DFT results

monoclinic Y$_8$Zn$_2$Ga intermetallic (space group #12) by DFT-r2SCAN => net magnetic moment 0.1 μB per atom
Ca6Pd2Al (space group Immm) by DFT-r2SCAN => net magnetic moment 0.1 μB per atom
trigonal CsEuCr$_2$O$_8$ (cesium europium chromium oxide) (space group #164) by DFT-r2SCAN => net magnetic moment 0.5 μB per atom
VP4O12 (space group P21) by r2SCAN+U => net magnetic moment 0.1 μB per atom
V3Mn2Al3 (space group Immm) by DFT-r2SCAN => net magnetic moment 0.5 μB per atom
monoclinic HfCr$_2$TiN$_2$ (hafnium chromium titanium nitride) (space group #6), +2.25% shear strain between [100] and [010] by DFT-HSE06 (remark: doubtful) => net magnetic moment 0.3 μB per atom
LiAg2Sb (space group Cmcm) by DFT-r2SCAN => net magnetic moment 0.0 μB per atom
tetragonal Ca$_4$Pt$_2$FeNiN$_2$ (space group #139) by EV93 => net magnetic moment 0.2 μB per atom
Ba3IrN3 (space group P63/m) by DFT-r2SCAN => net magnetic moment 0.0 μB per atom
rhombohedral La$_4$YON$_4$ (space group #166) by r2SCAN+rVV10 => net magnetic moment 0.0 μB per atom
monoclinic RbZnPO$_4$ (space group #4) by DFT-r2SCAN => net magnetic moment 0.0 μB per atom
orthorhombic Tl$_2$Ca$_2$O$_5$ (thallium calcium oxide) (space group #36) by DFT-HSE06 => net magnetic moment 0.0 μB per atom
tetragonal Mn$_3$RuIr$_{12}$ intermetallic (space group #123) by DFT-r2SCAN => net magnetic moment 0.0 μB per atom
MnSn2(BO3)2 (space group C2/m) by r2SCAN+U+rVV10 => net magnetic moment 0.0 μB per atom
monoclinic NbVO$_4$ (niobium vanadium oxide) (space group #13) by r2SCAN+U => net magnetic moment 0.0 μB per atom
cubic K$_2$PbUO$_6$ (potassium lead uranium oxide) (space group #225) by DFT-HSE06 => net magnetic moment 0.0 μB per atom
hexagonal La$_3$MgSb$_5$ (lanthanum magnesium antimonide) (space group #193) by DFT-r2SCAN => net magnetic moment 0.0 μB per atom
monoclinic SrW$_2$O$_7$ (strontium tungsten oxide) (space group #14) by DFT-r2SCAN => net magnetic moment 0.0 μB per atom
orthorhombic VCrGaN (vanadium chromium gallium nitride) (space group #62) by DFT-r2SCAN => net magnetic moment 0.0 μB per atom
orthorhombic FrCsMnF$_5$ (francium cesium manganese fluoride) (space group #47) by DFT-PBEsol => net magnetic moment 0.0 μB per atom
Zr7B10S2 (space group P-3m1) by DFT-r2SCAN => net magnetic moment 0.0 μB per atom
cubic SrLa$_3$Mn$_4$O$_{12}$ (strontium lanthanum manganese oxide) (space group #229) by r2SCAN+U => net magnetic moment 0.8 μB per atom [observed: La0.75Sr0.25MnO3 (alloy): saturation moment per atom 0.78 μB (single crystal, 4.2 K)]
CuMn2O5 (space group Cc) by r2SCAN+U => net magnetic moment 0.6 μB per atom
tetragonal PtGa$_2$ intermetallic (space group #142) by DFT-PBEsol => net magnetic moment 0.0 μB per atom